First-principles data

- stannite copper zinc germanium sulfide, strained +1.5% in shear between [001] and [100]: SOGGA 50th-percentile optical transition energy 4.276 eV